DFT results

- AuIn2/4H-SiC(000-1) interface: DFT (r2SCAN) energy per unit interface area 1.98 J m-2
- TiOs on α-Ga2O3(0001): DFT (r2SCAN) energy per unit interface area 0.96 J m-2
- YPb3/SiGe(100) interface: DFT (r2SCAN) energy per unit interface area 0.10 J m-2
- Ti/AlAs(001) interface: DFT (r2SCAN) energy per unit interface area -0.239 J m-2
- RuO2/InGaAs2(001) interface: DFT (r2SCAN) energy per unit interface area -1.41 J m-2
- Hf2Ga3/AlGaN2(0001) interface: DFT (r2SCAN) energy per unit interface area 0.56 J m-2
- W/InP(100) interface: DFT (r2SCAN) energy per unit interface area 1.39 J m-2
- CuS/ZnO(0001) interface: DFT (r2SCAN) energy per unit interface area 1.65 J m-2
- Er3Si5 on InGaAs2(110): DFT (r2SCAN) energy per unit interface area 0.15 J m-2
- VIr3/InAlAs2(001) interface: DFT (r2SCAN) energy per unit interface area 1.54 J m-2
- Na/GaP(100) interface: DFT (r2SCAN) energy per unit interface area -0.07 J m-2
- Ag on GaN(000-1): DFT (r2SCAN) energy per unit interface area 1.68 J m-2
- Hf2Ga on O-terminated diamond(110): DFT (r2SCAN) energy per unit interface area -4.62 J m-2
- Ni3B/H-terminated diamond(111) interface: DFT (r2SCAN) energy per unit interface area 1.35 J m-2
- ScPt3/ZnTe(001) interface: DFT (r2SCAN) energy per unit interface area 0.93 J m-2
- Ta/AlAs(001) interface: DFT (r2SCAN) energy per unit interface area 0.919 J m-2
- SrGe/InAlP2(001) interface: DFT (r2SCAN) energy per unit interface area -0.32 J m-2
- ScAs/BeTe(001) interface: DFT (r2SCAN) energy per unit interface area 0.512 J m-2
- Lu5Si3/Si(100) interface, with Be segregated at the interface: DFT (r2SCAN) energy per unit interface area 0.85 J m-2
- Mo/CdSe(000-1) interface: DFT (r2SCAN) energy per unit interface area 1.11 J m-2
- IrTe2 on ZnO(000-1): DFT (r2SCAN) energy per unit interface area 1.21 J m-2
- LaZn4/GaN(0001) interface: DFT (r2SCAN) energy per unit interface area 1.17 J m-2
- ReSi on Si(111), with segregated Ir: DFT (r2SCAN) energy per unit interface area 0.31 J m-2
- V3Si/Si(111) interface, with Li segregated at the interface: DFT (r2SCAN) energy per unit interface area 0.53 J m-2
- ZrSi/CdS(10-10) interface: DFT (r2SCAN) energy per unit interface area -0.07 J m-2
- Sb/Cd2SeTe(001) interface: DFT (r2SCAN) energy per unit interface area 0.66 J m-2
- WN on ZnTe(110): DFT (r2SCAN) energy per unit interface area -0.62 J m-2
- NbAl3/6H-SiC(0001) interface: DFT (r2SCAN) energy per unit interface area 1.77 J m-2
- Yb/AlGaSb2(110) interface: DFT (r2SCAN) energy per unit interface area -2.34 J m-2
- YSi/Si(100) interface, with Sb segregated at the interface: DFT (r2SCAN) energy per unit interface area 0.85 J m-2
- ZrBi/SiGe(110) interface: DFT (r2SCAN) energy per unit interface area 0.17 J m-2